Computed values

monoclinic Ag2Pt3Pd4 (C2/m) by DFT-r2SCAN -> plasma frequency ωp 4.91 eV, rms electron group velocity at EF 3.29 ×10⁵ m/s, ρλ 7.89 ×10⁻¹⁶ Ω m², min. plasma freq. 3.47 eV, maximum plasma frequency 6.11 eV, resistivity–mean free path product along the best axis 5.28 ×10⁻¹⁶ Ω m²
Sn2(PO4)2(SO4) (Cc) by DFT-HSE06 -> calculated band gap Eg 5.3 eV
trigonal HfInCsF6 (P312) by DFT-r2SCAN -> E above hull 82 meV atom⁻¹, E_coh 4.98 eV/atom, ρ 4.25 g/cm^3, formation enthalpy with spin-orbit coupling -3.341 eV/atom
InSn2S4 (Cmmm) by DFT-r2SCAN -> Re εr at 633 nm wavelength 10, imaginary relative permittivity (2nk) at 633 nm 7.6
orthorhombic In2IrY (Cmcm) by DFT-r2SCAN -> plasma frequency ωp 4.32 eV, rms electron group velocity at EF 5.30 ×10⁵ m/s, ρλ 14.8 ×10⁻¹⁶ Ω m², min. plasma freq. 3.85 eV, maximum plasma frequency 4.69 eV, resistivity–mean free path product along the best axis 12.5 ×10⁻¹⁶ Ω m²
trigonal Ga2Zn2MgCa (P-3m1) by DFT-r2SCAN -> ρλ along the worst axis 16.3 ×10⁻¹⁶ Ω m²
tetragonal KO3 (I4/mcm), (110) surface, outermost layer half a plane of K, subsurface O, from the bulk band edges by DFT-HSE06 -> surface electron affinity χ 2.0 eV
hexagonal MoSe2 (0001) covered by orthorhombic LiC (101) by r2SCAN+rVV10 -> W_sep 0.279 J/m^2, shortest film–substrate distance 3.00 Å, interfacial dipole energy -0.220 eV
InAlAs2 (Pca21) by DFT-r2SCAN -> mean atomic volume 25 Å³/atom
cubic Cr3Si (Pm-3n), (110) plane strained biaxially by -3.6%, remaining dimensions unchanged by PET-OMat-S (machine-learned potential) -> lowest Γ-point phonon frequency excluding acoustic modes (imaginary reported as negative) 227.9 cm^-1
hexagonal CuSc6P2 (P-62m) by DFT-r2SCAN -> bare Drude plasma energy 2.32 eV, unscreened plasma energy (minimum over polarisation directions) 1.72 eV, lowest plasmon frequency 15.67 eV, −ε′/ε″ (633 nm) 0.07, solar absorptance of an opaque sample 52 %, visible light transmittance of a 10 nm film 39 %
L12 TiAl3 (Pm-3m), dilute Zr solute by DFT-r2SCAN (remark: it replaces Ti; with a chemical potential of -1.63 eV for the replaced atom) -> E_sol relative to the pure solute element -1.89 eV